Calculated properties

Within HSE06, CaGeIn4Se8 (R3m) is found to have a cell volume V (hexagonal axes) of 1166 Å³, a number of atoms in the cell of 42 and a volume per atom of 27.77 Å³. NbZrTi2O8 (P-4m2) was studied in PBEsol, where its cell volume V (Z = 1) equals 122.6 Å³ and its volume per atom equals 10.22 Å³. Sn8SSe3Te4 (C2/m) was studied in PBEsol, where its cell volume V equals 903.6 Å³ and its number of formula units Z equals 2. Within r²SCAN+rVV10, BeAlReO6 (P21) is found to have a cell volume V (Z = 2) of 227.2 Å³. Within PBEsol, NbMoAuAl5 (Pmm2) is found to have a cell volume V (Z = 1) of 123.6 Å³. α-manganese(II,III) oxide was studied in revPBE+D3 (remark: D3 may have made this false), where its cell volume V equals 311.9 Å³ and its number of atoms in the cell equals 28. Mg2Cd3Se2Te3 (F222) was studied in SevenNet-0 (machine-learned potential), where its cell volume V equals 1316 Å³ and its number of formula units Z equals 4. boron phosphide (P6_3/mmc) was studied in r²SCAN+rVV10, where its cell volume V equals 70.47 Å³, its number of atoms in the cell equals 4 and its volume per atom equals 17.62 Å³. Within PBEsol, LaBi2As (C2/m) is found to have a cell volume V (8 atoms) of 217.4 Å³. Within r2SCAN, NaAgZr2F11 (P-1) is found to have a cell volume V (15 atoms) of 229.3 Å³ and a volume per atom of 15.29 Å³. Within MACE-MPA-0 (machine-learned potential), GaInAsBi (P3m1) is found to have a cell volume V of 125.9 Å³ and a number of formula units Z of 1. Within PET-OMAD-S (machine-learned potential), CrFeB8 (P2/m) is found to have a cell volume V (10 atoms) of 71.11 Å³. Within LDA, InBNSb (Cm) is found to have a cell volume V of 140.0 Å³, a number of atoms in the cell of 8 and a volume per atom of 17.50 Å³. La2ThO5 (R-3m) was studied in r2SCAN, where its cell volume V (hexagonal axes) equals 378.5 Å³ and its number of formula units Z equals 3. Within r²SCAN+rVV10, NbTe4Br (C2/c) is found to have a cell volume V of 739.2 Å³, a number of atoms in the cell of 24 and a volume per atom of 30.80 Å³. Within r²SCAN+rVV10, SrCaP (P2/m) is found to have a cell volume V of 229.9 Å³ and a number of atoms in the cell of 6.